Crystal & Space group & System & Theory & Remark & Result \\
\hline
monoclinic HfO2 & P21/c & Zr on Hf's site next to a vacancy of Hf & r²SCAN & the host may rearrange around Zr_Hf–v_Hf(+1); a lower state of Zr_Hf–v_Hf(+1) may be missing; the host may rearrange around Zr_Hf–v_Hf(0) & (+/0) CTL above the VBM -0.04 eV \\
baddeleyite-type NbON & P21/c & Co on Nb's site & r²SCAN with HSE06 band edges & further charges may be stable & (2-/3-) CTL above the VBM 1.96 eV; (2-/3-) CTL below the CBM 0.81 eV \\